{"compound": "CrMoB2", "space_group": "Amm2, #38", "method": "DFT (PBEsol)", "electronic density of states near the Fermi level (within about 0.4 eV) [states/eV per atom]": 0.608, "E_mix (ref. CrB and MoB, both Cmcm) [meV per atom]": 34.67}
{"compound": "Ca2Ag4Zn3Al", "space_group": "C222, #21", "method": "r2SCAN+SOC", "remark": "doubtful", "electronic density of states near the Fermi level (within about 0.4 eV) [states/eV per atom]": 0.398}
{"compound": "Sn3ZrS7Te", "space_group": "P3m1, #156", "method": "HSE06+D3(BJ)", "electronic density of states near the Fermi level (within about 0.4 eV) [states/eV per atom]": 0.115}
{"compound": "Fe3Mo3Ge2", "space_group": "R32, #155", "method": "r2SCAN+rVV10", "electronic density of states near the Fermi level (within about 0.4 eV) [states/eV per atom]": 0.692, "spin polarization around the Fermi energy [%]": 5.98, "maximum site-projected spin moment [μB]": 2.579}
{"compound": "Ti2Si3", "space_group": "Fmmm", "method": "hybrid DFT (HSE06)", "electronic density of states near the Fermi level (within about 0.4 eV) [states/eV per atom]": 0.241}
{"compound": "Ti", "space_group": "P6/mmm, #191", "system": "substitutional Ga atom (11-fold site), substituted fraction x = 1/36", "method": "DFT (r2SCAN)", "electronic density of states near the Fermi level (within about 0.4 eV) [states/eV per atom]": 1.035}
{"compound": "Sc4HfRu", "space_group": "P4/mmm, #123", "system": "W substituting for Sc (13-fold site), substituted fraction x = 1/16", "method": "r2SCAN+SOC", "electronic density of states near the Fermi level (within about 0.4 eV) [states/eV per atom]": 0.998}
{"compound": "TaMoRuRh5", "space_group": "Amm2, #38", "method": "hybrid DFT (HSE06)", "electronic density of states near the Fermi level (within about 0.4 eV) [states/eV per atom]": 0.456}
{"compound": "Hf8B3C5", "space_group": "I4/mmm, #139", "method": "DFT (PBEsol)", "electronic density of states near the Fermi level (within about 0.4 eV) [states/eV per atom]": 0.316}
{"compound": "Hf3PtCu2Zn3", "space_group": "P31m, #157", "system": "neutral Pt-on-Zn antisite, supercell of 27 atoms", "method": "DFT (r2SCAN)", "electronic density of states near the Fermi level (within about 0.4 eV) [states/eV per atom]": 0.639}
{"compound": "Mn2FeGaC", "space_group": "P4/mmm, #123", "method": "DFT (PBEsol)", "electronic density of states near the Fermi level (within about 0.4 eV) [states/eV per atom]": 0.835, "spin polarization around the Fermi energy [%]": -25.03, "maximum site-projected spin moment [μB]": 1.213}
{"compound": "Nb2Ni9Cu", "space_group": "P4/mmm, #123", "system": "Au substituting for Cu, substituted fraction x = 1/4", "method": "r2SCAN+rVV10", "electronic density of states near the Fermi level (within about 0.4 eV) [states/eV per atom]": 0.610}